Calculated properties

We ran DFT (r2SCAN) on YSc₃Zn₈ [#156] and found that its V_zz at the Y nucleus is 0.53 ×10²¹ V/m² and its Y quadrupolar asymmetry parameter η_Q is 0.00. We ran r2SCAN with spin–orbit coupling on holes in InAlTe2 [I4/mcm] (remark: The undoped crystal's own electrons and holes change the coefficient by 10 μV/K or more up to 10¹⁹ per cm³ at 300 K, up to 10¹⁹ at 600 K and up to 10²⁰ at 900 K, and the second set's often at heavier doping and lower temperature too. Those values hang on the gap, and on giving electrons and holes the same relaxation time. r2SCAN usually makes a gap too narrow. HSE06 gives these bands a gap of 0.18 eV) and found that its absolute Seebeck coefficient S(T = 900 K) at doping level N = 1e+18 cm⁻³ is 17 μV/K, its absolute Seebeck coefficient S(T = 900 K) at doping level N = 1e+19 cm⁻³ is 41 μV/K, its absolute Seebeck coefficient S(T = 900 K) at doping level N = 1e+20 cm⁻³ is 140 μV/K and its absolute Seebeck coefficient S(T = 900 K) at doping level N = 1e+21 cm⁻³ is 50 μV/K. We ran DFT (r2SCAN) on melt-quenched amorphous Fe₆₃Cr₅B₂₅C₇ (at.%) (remark: a learned potential made the glass) and found that its mass density (ρ) is 7.057 g cm⁻³, its CN_avg is 11.615, its average nearest-neighbor bond length is 2.398 angstrom and its formation energy per atom (E_form) is 0.053 eV atom⁻¹. When Pb₂NpO₅ [#71] is calculated with r2SCAN+U, the magnitude of the spin contribution to the neptunium magnetic moment in the presence of SOC is 0.99 Bohr magnetons.